DFT results

Sr2UCu2S5 (strontium uranium copper sulfide) [No. 12]
functional: GGA-PBEsol
shortest U nearest-neighbour distance: 2.645 Å
largest U–ligand distance in the first coordination shell: 2.708 Å